crystal  symmetry  functional  electronic permittivity in HSE06
ordered Mg0.875Cd0.0625Zn0.0625O  P4/mmm  HSE06, on the structure from r2SCANh  3.16
AlZnSbTe  R3m  HSE06, on the structure from r2SCAN+rVV10  8.64